Calculated properties

When Zr6AlCrO2 (Amm2) (at 2 GPa) is calculated with DFT (r2SCAN), the d_max from Zr to its first coordination shell is 2.356 Å and the relative change in volume ΔV/V_0 is -1.323 %.